DFT results

DFT (r2SCAN) run on tetragonal La₂Cu₂Al [P4/mbm] finished: bare intraband plasma frequency ħω_p = 3.36 eV, minimum unscreened plasma energy over polarizations = 3.12 eV, lowest plasmon frequency = 12.17 eV, plasmonic quality factor −ε1/ε2 at 633 nm = 0.11, percentage of solar radiation absorbed by an opaque slab = 40 %, daylight transmission at 10 nm thickness = 26 %
DFT (r2SCAN) run on hexagonal Y₂TaIr₃ [P6₃/mmc] finished: bare intraband plasma frequency ħω_p = 3.38 eV, lowest plasmon frequency = 14.43 eV, percentage of solar radiation absorbed by an opaque slab = 45 %, daylight transmission at 10 nm thickness = 22 %, hyperbolic window width = 0.00 eV, absorptive part ε2 of the interband dielectric function averaged from 800 to 2500 nm = 31
DFT (r2SCAN) run on rhombohedral Y₄IrPd₂ [R-3m] finished: bare intraband plasma frequency ħω_p = 3.61 eV, minimum unscreened plasma energy over polarizations = 3.31 eV, lowest plasmon frequency = 11.21 eV, plasmonic quality factor −ε1/ε2 at 633 nm = 0.28, percentage of solar radiation absorbed by an opaque slab = 44 %, daylight transmission at 10 nm thickness = 40 %
DFT (r2SCAN) run on orthorhombic Zr₄PtZn₃ [Pmm2] finished: bare intraband plasma frequency ħω_p = 3.06 eV, minimum unscreened plasma energy over polarizations = 1.80 eV, lowest plasmon frequency = 14.96 eV, plasmonic quality factor −ε1/ε2 at 633 nm = 0.16, percentage of solar radiation absorbed by an opaque slab = 43 %, daylight transmission at 10 nm thickness = 33 %